## TlBiS2 (R-3m)
PET-OMAD-S (machine-learned potential) results
softest optical mode frequency at q = 0 (negative if unstable): 42.19 1/cm
α<sub>V</sub>/3 (300 K): 24.32 ppm/°C
Grüneisen constant γ at room temperature: 2.030
constant-pressure heat capacity at room temperature: 100.72 J/(mol K)
standard entropy at 298.15 K: 181.40 J/(mol K)